DFT results

DFT-r2SCAN gives Rh₄LaAs₃ [No. 123] an average Bader volume of La of 22.3 Å3, an average Bader volume of Rh of 17.0 Å3 and an average Bader volume of As of 17.5 Å3. DFT (LDA) predicts that SrIr2In9 [P6/mmm] (+2.4% biaxial strain in the (11-20) plane, other dimensions held) has a DOS within ~0.4 eV of E_F of 0.358 states/eV per atom. DFT (LDA) gives ordered MgS₀.₄Te₀.₆ [No. 119] a volume per atom of 28.1 A^3/atom. r2SCAN+rVV10 predicts that C₇H₅ClN₂O₂ [No. 2] has a theoretical E_g of 2.24 eV. DFT-r2SCAN gives NiPt₂Hf [No. 139] a DOS within ~0.2 eV of E_F of 0.516 states/eV per atom, an avg. Fermi velocity v_F of 3.745 10⁵ m/s, a Hill shear modulus of 94.73 GPa, an E_Hill of 249.8 GPa, an elastic stiffness c11 of 302.8 GPa and an elastic stiffness c12 of 189.2 GPa. DFT-r2SCAN gives 6H-ZnBa₃Sb₂O₉ (at a temperature of 300 K) a cutoff frequency for 50% of the phonon heat transport of 71 cm⁻¹ and a cutoff frequency for 90% of the phonon heat transport of 353 cm⁻¹. r2SCAN+U predicts that CrMoSiO6 [P42nm] (at 600 K) has a lattice thermal conductivity (κ_l) along [100] of 13 W m-1 K-1, a lattice contribution to the b-axis thermal conductivity of 13 W m-1 K-1 and a lattice thermal conductivity along the c axis of 13 W m-1 K-1. DFT-r2SCAN gives Zr2Pd2InP [I-42d] (+1.5% biaxial strain in the (100) plane) a median optical transition energy of 2.627 eV, a ΔE vs. the undeformed cell of 4.841 meV atom⁻¹ and an average in-plane stress (tensile positive) of 2.593 GPa. DFT-r2SCAN gives AlAgLa [No. 12] a shear modulus μ of 28.3 GPa, an E-modulus of 73.6 GPa, a lateral contraction ratio ν of 0.30, a volumetric mass density of 6.22 g/cc, a bulk modulus of elasticity of 60.9 GPa and a universal anisotropy factor A_U of 0.48. DFT-r2SCAN gives AlScZnO₄ [No. 74] (at a temperature of 600 K) a cutoff frequency for 50% of the phonon heat transport of 81 cm⁻¹ and a cutoff frequency for 90% of the phonon heat transport of 248 cm⁻¹. r2SCAN+rVV10 gives KPr3Te4 [P63/mmc] an enthalpy of formation of -1.68 eV/atom. r2SCAN+rVV10 gives Nb₂Cs₅S₄Br₉ [No. 71] a linear strain along a (%) per 1% increase in volume of 0.39, a percentage b-axis strain at 1% volumetric strain of 0.23 and a relative change in cell parameter c (%) for a relative volume change of 1% of 0.37.